DFT results

compound  symmetry  theory  remark  result
barium cobalt titanium oxide Ba2CoTi2O7  C2/c  r²SCAN+U  -  conventional cell volume (Z = 4) 707.5 Å³; volume per atom 14.74 Å³
Zr4C3O  Cmmm  HSE06 hybrid DFT  -  conventional cell volume 202.5 Å³; number of formula units Z 2; volume per atom 12.65 Å³
calcium lead telluride CaPb4Te5  I4/mmm  r²SCAN+rVV10  -  conventional cell volume (Z = 2) 677.0 Å³; volume per atom 33.85 Å³
Cu-Al compound CuAl3  P4/mmm  PET-OMAD-S (machine-learned potential)  -  conventional cell volume (4 atoms) 58.36 Å³
elpasolite K2LiAlH6  -  DFT (PBEsol)  -  conventional cell volume 458.8 Å³; number of atoms in the cell 40
FeCo2Ga4  I4/mmm  HISS  doubtful: the cell isn't fully relaxed  conventional cell volume (14 atoms) 196.2 Å³
TiNbSiC  P-6m2  MS2  -  conventional cell volume 106.1 Å³; number of formula units Z 2
barium bismuth oxide Ba2Bi2O5  P21/c  r2SCAN meta-GGA  -  conventional cell volume 339.3 Å³; number of atoms in the cell 18; volume per atom 18.85 Å³
cubic Na3PSe4  -  r2SCAN meta-GGA  -  conventional cell volume (Z = 2) 388.5 Å³; volume per atom 24.28 Å³
CdZnPF  P-6m2  PET-MAD-S 1.6 (machine-learned potential)  -  conventional cell volume 73.95 Å³; number of formula units Z 1
Sr2MgAu  Amm2  DFT (PBEsol)  -  conventional cell volume (8 atoms) 258.6 Å³; volume per atom 32.33 Å³
WNiSi  Pnma  SevenNet-l3i5 (machine-learned potential)  -  conventional cell volume (12 atoms) 154.7 Å³
zinc tantalum nitride ZnTaN2  P3m1  r2SCAN meta-GGA  -  conventional cell volume (Z = 1) 45.28 Å³
Ti-Ta-Nb-Ru compound Ti2TaNbRu4  P4/mmm  PET-OMat-S (machine-learned potential)  -  conventional cell volume (8 atoms) 122.8 Å³
ordered Sn0.5Ge0.25Si0.25  R3m  PET-OMAD-S (machine-learned potential)  -  conventional cell volume (hexagonal axes, 12 atoms) 331.2 Å³; volume per atom 27.60 Å³
B2 MgLa  Pm-3m  DFT (PBEsol)  -  conventional cell volume (2 atoms) 59.60 Å³